compound & symmetry & method & reflectance at 450 nm [%] & reflectance at 550 nm [%] & reflectance at 633 nm [%] & reflectance at 650 nm [%] \\
\hline
La₂PdZn & #11 & r2SCAN & 41 & 54 & 59 & 61 \\
SrTe₃ & #123 & r2SCAN+rVV10 & 61 & 85 & 92 & 93 \\
MnFeAl₂ & #139 & r2SCAN & 50 & 52 & 54 & 54 \\
Hf₃NiPd₂Al₃ & #189 & r2SCAN & 54 & 56 & 56 & 56 \\